Simulation summary

When Li3Ga [Fm-3m] is calculated with HSEsol, the cell volume V is 251.1 Å³, the number of formula units Z is 4 and the volume per atom is 15.70 Å³.
When orthorhombic calcium chloride [Pnnm] is calculated with DFT (LDA), the cell volume V (6 atoms) is 152.7 Å³.
When Sn2ZnO3 [P4/nmm] is calculated with PBE+D3(BJ), the cell volume V (Z = 2) is 205.2 Å³.
When Ag3GeTe4 [Pmn21] is calculated with SevenNet-l3i5 (machine-learned potential), the cell volume V (16 atoms) is 514.7 Å³.
When germanium oxide [I-42d] is calculated with DFT (r2SCAN), the cell volume V is 192.0 Å³ and the number of atoms in the cell is 12.
We ran optB88-vdW on InGeSb2 [R-3m] and found that its cell volume V (hexagonal axes, Z = 3) is 333.7 Å³ and its volume per atom is 27.81 Å³.
We ran OFR2 on D-type erbium sesquisulfide and found that its cell volume V is 675.0 Å³ and its number of atoms in the cell is 30.
When Ti3NbCu2 [P4/mmm] is calculated with PET-MAD-S 1.6 (machine-learned potential), the cell volume V (Z = 1) is 91.85 Å³ and the volume per atom is 15.31 Å³.
When CsRb3PbCl6 [R-3c] is calculated with PET-MAD-S 1.6+D3(BJ) (machine-learned potential), the cell volume V (hexagonal axes, Z = 6) is 2237 Å³.
We ran BLYP on palladium iodate [Pbca] (remark: it relaxed far from the starting structure) and found that its cell volume V is 697.3 Å³, its number of formula units Z is 4 and its volume per atom is 19.37 Å³.
When Ti4MoV3C4 [R3m] is calculated with SG4, the cell volume V (hexagonal axes) is 429.0 Å³ and the number of atoms in the cell is 36.
When Zr2Te [C2/m] is calculated with DFT (r2SCAN), the cell volume V (24 atoms) is 605.5 Å³.
When Tl2BaF8 [C2/m] is calculated with DFT (r2SCAN), the cell volume V is 304.0 Å³ and the number of formula units Z is 2.
We ran SevenNet-0 (machine-learned potential) on Cu3SbTe4 [P-43m] and found that its cell volume V (8 atoms) is 232.8 Å³.
We ran DFT (r2SCAN) on SrRuSi [P4/nmm] and found that its cell volume V is 153.1 Å³, its number of formula units Z is 2 and its volume per atom is 25.52 Å³.
When Ba2HfTiO6 [Fm-3m] is calculated with DFT (PBE), the cell volume V is 553.2 Å³ and the number of formula units Z is 4.